Formula & Space group & Case & Method & Remark & Photon energy at which absorption reaches 1 per μm [eV] \\
\hline
CsF$_{8}$Ga$_{4}$H$_{3}$O$_{4}$ & Cm, No. 8 & gap: G0W0, wavelength: 589, thickness: 500 & r2SCAN with independent particles and G0W0's gap, where absorption reaches 1 per μm & by direct transitions alone, 0.54 eV above the indirect gap & 7.10 \\
orthorhombic In$_{2}$O$_{12}$W$_{3}$ & - & - & r2SCAN with independent particles and HSE06's gap, where absorption reaches 1 per μm & by direct transitions alone, 0.10 eV above the indirect gap & 6.25 \\